Simulation summary

1. AgCO3 [Ama2]: rev-vdW-DF2 volume of the conventional unit cell 299.0 Å³, number of formula units Z 4, volume per atom 14.95 Å³
2. AlCu2BSe4 [I-4]: DFT (r2SCAN) unit cell volume (Z = 2) 307.2 Å³, volume per atom 19.20 Å³
3. Ca3Mg3Ag5Au [Cm]: hybrid DFT (HSE06) cell volume V 562.0 Å³, number of formula units Z 2
4. Sn3SiO5 [Pbcm]: r2SCAN+rVV10 cell volume V (36 atoms) 546.1 Å³
5. alpha-VIr [Cmmm]: rev-vdW-DF2 unit-cell volume 108.8 Å³, number of formula units Z 4
6. Zn4CuIrBa2 [Amm2]: PET-MAD-S 1.6 (machine-learned potential) cell volume (16 atoms) 359.9 Å³
7. Mg4Hg2SeTe5 [P3m1]: MACE-MPA-0 (machine-learned potential) unit-cell volume 414.2 Å³, number of atoms in the cell 12
8. Li7Sn [R-3m]: DFT (PBE) volume of the conventional unit cell (hexagonal axes) 900.0 Å³, number of formula units Z 6
9. Ge3Si3C2 [Pm]: DFT (r2SCAN) conventional cell volume (8 atoms) 129.7 Å³, volume per atom 16.21 Å³
10. TaScO4 [P21]: MACE-MPA-0 (machine-learned potential) cell volume V (Z = 2) 134.3 Å³, volume per atom 11.20 Å³
11. MnFe2NiB2 [Cmm2]: SevenNet-l3i5 (machine-learned potential) unit cell volume 218.3 Å³, number of atoms in the cell 24
12. Fe2MnS4 [I-4]: DFT (r2SCAN) volume of the conventional unit cell 298.1 Å³, number of formula units Z 2
13. TaSi4Ge5 [I-4m2]: DFT (PBEsol) unit cell volume (20 atoms) 439.0 Å³
14. Bi4SnS7 [P-3m1]: r2SCAN+rVV10 cell volume 310.0 Å³, number of atoms in the cell 12
15. FeMnGe2 [Pmn21]: DFT (r2SCAN) unit cell volume 115.9 Å³, number of atoms in the cell 8
16. Cd3(OH)6·2H2O [C2/m]: r2SCAN+D4 cell volume (Z = 2) 378.4 Å³